Simulation summary

When CdCoO2 in P4/nmm, #129 is calculated with PBEsol (remark: not the ground state), the cell volume V (8 atoms) is 89.70 Å³ and the volume per atom is 11.21 Å³.

We ran PET-OMat-S (machine-learned potential) on Cd3STe2 in P3m1, #156 and found that its cell volume V is 196.6 Å³ and its number of atoms in the cell is 6.

We ran PET-MAD-S 1.6 (machine-learned potential) on ordered Si0.5Ge0.25Sn0.25 in P3m1, #156 and found that its cell volume V is 96.63 Å³, its number of atoms in the cell is 4 and its volume per atom is 24.16 Å³.

When TiRh2Fe in C2/m, #12 is calculated with PBEsol, the cell volume V is 105.7 Å³ and the number of formula units Z is 2.